{"formula": "Th2PaPt4", "sg": "P-1", "xc": "r²SCAN, from the Fermi surface", "mean plasma frequency [eV]": 2.27}
{"formula": "Y3Ag2Hg3", "sg": "P-62m", "xc": "r²SCAN+rVV10, from the Fermi surface", "mean plasma frequency [eV]": 4.69}
{"formula": "Pd2Be", "sg": "I4/mmm", "xc": "r²SCAN, from the Fermi surface", "mean plasma frequency [eV]": 7.16}
{"formula": "ThMoB4", "sg": "Cmmm", "xc": "r²SCAN, from the Fermi surface", "mean plasma frequency [eV]": 2.81}
{"formula": "Li2ZnSi", "sg": "P63/mmc", "xc": "r²SCAN+rVV10, from the Fermi surface", "mean plasma frequency [eV]": 3.02}
{"formula": "Ni2CuBe", "sg": "Fm-3m", "xc": "r²SCAN, from the Fermi surface", "mean plasma frequency [eV]": 5.26}
{"formula": "LuIrB2", "sg": "Pnma", "xc": "r²SCAN, from the Fermi surface", "mean plasma frequency [eV]": 1.69}
{"formula": "hexagonal antiperovskite NaBa3N", "xc": "r²SCAN+rVV10, from the Fermi surface", "mean plasma frequency [eV]": 2.68}